With DFT-LDA, we obtain for a hexagonal Y3Ni2CuAl3(10-10) slab (P-62m, No. 189) (slab thickness = 18.1 Å) a near-Fermi-level density of states (DOS, window half-width ≈ 0.2 eV) of 0.734 states/eV per atom.
With r2SCAN+rVV10 with HSE06 band edges, we obtain for Fm-3m PbF2(111) on P63/mmc Li3P(0001) a VBM of PbF2 relative to Li3P of -3.19 eV and a CBM of PbF2 relative to Li3P of 0.957 eV.
Calculations on Ba2In3Bi2 (C2/m) with r2SCAN+rVV10 yield a 5p-projected electron count per Ba site in the occupied bands of 6.0, a centroid of the occupied Ba 5p PDOS (EF = 0) of -14.23 eV, a 5s-projected electron count per In site in the occupied bands of 1.3, a centroid of the occupied In 5s PDOS (EF = 0) of -5.66 eV, a 5p-projected electron count per In site in the occupied bands of 2.2 and a 6s-projected electron count per Bi site in the occupied bands of 1.8.
Calculations on Zr6PdSb (Pm-3) with r2SCAN meta-GGA yield an EPC constant λ of 0.292 and an electron mean free path at 300 K of 4.488 nm.
With r2SCAN + SOC, we obtain for holes in the valence band of α-BaAlF5 (remark: The holes are so heavy that they may hop rather than move in bands, which the calculation assumes) a Seebeck coefficient α for a doping density of 1e+18/cm³ at 300 K of 777 μV/K, a Seebeck coefficient α for a doping density of 1e+19/cm³ at 300 K of 578 μV/K, a Seebeck coefficient α for a doping density of 1e+20/cm³ at 300 K of 381 μV/K and a Seebeck coefficient α for a doping density of 1e+21/cm³ at 300 K of 192 μV/K.
Calculations on electrons as charge carriers in orthorhombic BeSnAsP (I2_12_12_1, No. 24) with HSE06 + SOC yield a Seebeck coefficient α for a doping density of 1e+18/cm³ at 300 K of -455 μV/K, a Seebeck coefficient α for a doping density of 1e+19/cm³ at 300 K of -261 μV/K, a Seebeck coefficient α for a doping density of 1e+20/cm³ at 300 K of -99 μV/K and a Seebeck coefficient α for a doping density of 1e+21/cm³ at 300 K of -43 μV/K.
Calculations on monoclinic InGa2As3 (Cc, No. 9) with r2SCAN + SOC (remark: The undoped crystal's own electrons and holes change the coefficient by 10 μV/K or more up to 10¹⁸ per cm³ at 900 K, and the second set's often at heavier doping and lower temperature too. Those values hang on the gap, and on giving electrons and holes the same relaxation time. r2SCAN usually makes a gap too narrow. HSE06 gives these bands a gap of 0.91 eV) yield a thermoelectric power of the undoped crystal along its least conducting principal axis at 300 K of -794 μV/K, a thermoelectric power of the undoped crystal along its least conducting principal axis at 600 K of -376 μV/K and a thermoelectric power of the undoped crystal along its least conducting principal axis at 900 K of -241 μV/K.
Calculations on rhombohedral YSc2In2N5 (R3m, No. 160) (+1.5% axial strain along [0001] at fixed cross-section) with DFT-LDA yield a computed minimum direct band gap of 0.946 eV.
With r2SCAN shifted to the HSE06 gap, we obtain for tetragonal AgZn2InS4 (I-42m, No. 121) a long-wavelength refractive index of 2.38, a clamped-ion dielectric permittivity ε(∞) of 5.67, a refractive index at 589 nm of 2.58, a zero-frequency electronic birefringence Δn(0) of 0.019, a birefringence (λ = 589 nm) of 0.012 and a threshold energy for direct absorption of 1 per micrometer of 2.22 eV.
With r2SCAN meta-GGA, we obtain for tetragonal AcPtAl2Ge (I4mm, No. 107) an intensity reflection coefficient at 450 nm of 52 %, an intensity reflection coefficient at 550 nm of 54 %, an intensity reflection coefficient at 633 nm of 53 % and an intensity reflection coefficient at 650 nm of 52 %.
With r2SCAN meta-GGA, we obtain for tetragonal Hf4CuP (P4/mcc, No. 124) an ε2^inter(0.5 eV) of 62, an ε2^inter(0.75 eV) of 57, an ε2^inter(1 eV) of 46, an ε2^inter(1.25 eV) of 31, an ε2^inter(1.5 eV) of 23 and an ε2^inter(2 eV) of 18.
Calculations on monoclinic AgBi2NbO6 (P2_1/c, No. 14) with HSE06 hybrid DFT yield a computed minimum vertical gap between the valence and conduction bands of 3.59 eV, a computed band gap with SOC of 2.92 eV and a computed smallest direct gap including spin–orbit coupling (SOC) of 3.31 eV.
With r2SCAN meta-GGA, we obtain for argyrodite-type Ag7AsS6 a G of 14.1 GPa, an elastic modulus of 38.6 GPa, a Poisson's ratio (μ) of 0.37, a density of 5.85 g/cc, a bulk modulus of 48.6 GPa and a universal elastic anisotropy (AU) of 0.11. In the lab, it shows a density of 5.96 g/cm³ (billingsleyite).
With r2SCAN meta-GGA, we obtain for cubic Y4Zr3N8 (P4_132, No. 213) a compression modulus of 175 GPa.
With r2SCAN with HSE06 band edges, we obtain for N on O's site in Al11O15N (P1) (site 1a at 0.78 0.74 0.99, in the growth that favours it most) a formation energy E_f of the defect with charge +1 for a Fermi level at the top of the valence band of 1.19 eV, a formation energy E_f of the defect with charge 0 for a Fermi level at the top of the valence band of 2.16 eV and a formation energy E_f of the defect with charge -1 for a Fermi level at the top of the valence band of 3.67 eV.
Calculations on a neutral Co-on-Ti antisite in ScTi2Co3 (P4/mmm) (24-atom cell, from the pure elements) with DFT-LDA (remark: doubtful: it includes the strain energy of another functional's geometry) yield a defect formation enthalpy ΔHf of 2.08 eV.